DFT results

| formula | symmetry | case | method | result |
|---|---|---|---|---|
| Al$_2$BCY$_6$ | Fm-3m, cubic | - | r2SCAN | shear modulus 51 GPa; Young's modulus 123 GPa |
| hexagonal La2O3 | P-3m1 | - | PBE | isotropic shear modulus 36.6 GPa; isotropic Young's modulus 99.2 GPa; isotropic Poisson's ratio 0.355; elastic constant C11 197 GPa; elastic constant C12 118 GPa; elastic constant C13 77.5 GPa |
| B-type O$_3$Y$_2$ | - | interstitial Y (Y$_{i}$) | r2SCAN with HSE06 band edges | zero phonon line (hole capture at charge +2) 4.51 eV; relaxation energy (hole capture at charge +2) 0.71 eV; mean phonon energy (hole capture at charge +2) 64 meV; lower bound on the Huang Rhys factor (hole capture at charge +2) 11.1; classical barrier to nonradiative capture (hole capture at charge +2) 5.09 eV; emission peak if radiative (hole capture at charge +2) 3.80 eV |
| Hg3Bi4Sb2 | P-1 | - | r2SCAN+rVV10 | shear modulus 10.3 GPa; Young's modulus 27.3 GPa; Poisson ratio 0.32; density 10.1 g/cm³; hydrostatic bulk modulus 24.7 GPa; universal anisotropy index 5.3 |